Simulation summary

[DFT-PBE] TiLuN2 (P4/mmm): volume of the unit cell = 46.06 Å³, number of formula units Z = 1